Calculated properties

Crystal & Space group & Functional & Surface ionization energy [eV] \\
\hline
orthorhombic BaAg2SiS4 (010) surface & I222 & r2SCAN+rVV10 & 5.26 \\